First-principles data

Formula & Space group & Case & Method & Remark & Result \\
\hline
HfPtAl & P31m & - & HSE & - & near-Fermi-level density of states (DOS, window half-width ≈ 0.4 eV) 0.309 states/eV per atom \\
PuB$_{12}$ & Fm$\bar{3}$m & - & HSE & - & near-Fermi-level density of states (DOS, window half-width ≈ 0.4 eV) 0.103 states/eV per atom; DOS spin polarization near E$_F$ 15.33 %; highest spin magnetic moment among all atomic sites 4.322 μB \\
Bi2Te3-type In$_2$Te$_3$ & R$\bar{3}$m & Na replacing In, 1 in every 14 substituted & rVV10 & - & near-Fermi-level density of states (DOS, window half-width ≈ 0.4 eV) 0.488 states/eV per atom \\
Ta$_6$W$_5$Al & C2/m & Cr replacing W (site 3 of 3), 1 in every 10 substituted & r²SCAN & - & near-Fermi-level density of states (DOS, window half-width ≈ 0.4 eV) 0.676 states/eV per atom \\
Si$_3$C$_2$Sn & P3m1 & (0001) in-plane biaxial strain of +1.5% & GGA-PBEsol & - & near-Fermi-level density of states (DOS, window half-width ≈ 0.4 eV) 0.123 states/eV per atom; E$_{strain}$ 5.705 meV per atom; mean biaxial stress (tension positive) 3.913 GPa \\
AuCu3Sn4 & P-3m1 & - & r2SCAN+SOC & - & near-Fermi-level density of states (DOS, window half-width ≈ 0.4 eV) 0.320 states/eV per atom \\
Ti4GeC2P & P-6m2 & neutral C vacancy, 32-atom cell & r²SCAN & - & near-Fermi-level density of states (DOS, window half-width ≈ 0.4 eV) 0.446 states/eV per atom \\
SnSi6C & P3m1 & neutral C-on-Si antisite (site 2 of 6), 32-atom cell & GFN1-xTB (tight binding) & - & near-Fermi-level density of states (DOS, window half-width ≈ 0.4 eV) 0.258 states/eV per atom \\
HfCoGe & Pnma & - & v2-sregTM & doubtful: the average over energy may be far from the value at the Fermi level itself, and can even change the other way & near-Fermi-level density of states (DOS, window half-width ≈ 0.4 eV) 0.681 states/eV per atom \\
orthorhombic SrMoO$_3$ & - & biaxially strained by +1.6% in the (001) plane, cell otherwise fixed & HSE & - & near-Fermi-level density of states (DOS, window half-width ≈ 0.4 eV) 0.319 states/eV per atom; E$_{strain}$ 8.729 meV per atom; mean biaxial stress (tension positive) 6.841 GPa \\
Cr$_4$CoRh & F$\bar{4}$3m & periodic 1/1 multilayer & LDA+SOC & - & near-Fermi-level density of states (DOS, window half-width ≈ 0.4 eV) 1.019 states/eV per atom \\
TiMo$_3$Se$_7$Te & P1 & Cl replacing Se (site 3 of 7), 1 in every 14 substituted & vdW-DF-cx & - & near-Fermi-level density of states (DOS, window half-width ≈ 0.4 eV) 0.394 states/eV per atom \\